optPBE-vdW gives FeTlBr3 (Pnma) a net magnetic moment μ of 0.80 Bohr magnetons per atom.
r2SCAN+rVV10 with HSE06 band edges predicts that I4/mmm Mn2Au(110) on top of R-3m GaGeTe(0001) (remark: this method failed a lab check: a barrier's change between two metals on one substrate) has an n-type Schottky barrier of 0.192 eV and a p-type Schottky barrier of 0.612 eV.